First-principles data

MACE-MPA-0 (machine-learned potential) gives Ti5Ga (Cmmm) a conventional cell volume (Z = 2) of 200.3 Å³.